Simulation summary

Within r2SCAN+rVV10, Rb2KTl3Br6 (C2/m) is found to have an enthalpy of formation of -1.45 eV per atom.
Within r²SCAN, Ga2Mo3O12 (Pbcn) is found to have an energy above the convex hull of 0.0 meV/atom, a cohesion energy of 5.41 eV per atom and a ρ_calc of 3.79 g/cm³.